Calculations on LaYCS (R3m) with HSE yield a cell volume (hexagonal axes, 12 atoms) of 253.3 Å³. With TM, we obtain for Al$_{3}$Ga$_{2}$Ti (P$\bar{4}$m2) a unit cell volume (Z = 1) of 97.31 Å³. With r²SCAN+U, we obtain for CrFe$_{3}$O$_{6}$ (P1) a volume of the conventional unit cell of 216.0 Å³, a number of formula units Z of 2 and a volume per atom of 10.80 Å³. Calculations on KHIBr (P63mc) with PET-OMat-S+D3(BJ) (machine-learned potential) yield a conventional cell volume of 320.1 Å³, a number of atoms in the cell of 8 and a volume per atom of 40.02 Å³. With GGA-PBEsol, we obtain for VLiF$_{6}$ (Fm$\bar{3}$m) a volume of the unit cell of 441.2 Å³ and a number of formula units Z of 4. Calculations on cristobalite-type GeO$_{2}$ (P4$_{1}$2$_{1}$2) with LDA yield a unit cell volume (12 atoms) of 164.5 Å³ and a volume per atom of 13.71 Å³. With PW91, we obtain for W$_{2}$NbC$_{3}$ (P6$_{3}$/mmc) a cell volume (12 atoms) of 149.3 Å³. With PET-OMAD-S (machine-learned potential), we obtain for AlGa$_{2}$InAs$_{4}$ (Pm) a unit-cell volume of 192.4 Å³ and a number of formula units Z of 1.